Simulation summary

Compound; Symmetry; Method; Unit cell volume (12 atoms) [Å³]
tetragonal Hf4FeSi; P4/mcc; SevenNet-l3i5 (machine-learned potential); 223.1